DFT results

According to PBE, CrTi2O6 (C2/c) has a unit cell volume (Z = 4) of 407.2 Å³ and a volume per atom of 11.31 Å³.
At the PBEsol level, AgCu5Sb2 (Amm2) (remark: doubtful: it relaxed to a cell whose proportions differ from the given one's by over 8%) shows a volume of the unit cell of 241.8 Å³, a number of formula units Z of 2 and a volume per atom of 15.11 Å³.
According to r2SCAN+rVV10, HfTi2N3Cl3 (Aea2) has a conventional cell volume (Z = 16) of 2691 Å³.
At the r2SCAN level, Pt2Ni2Cu5Al (C2) shows a unit cell volume of 246.8 Å³ and a number of atoms in the cell of 20.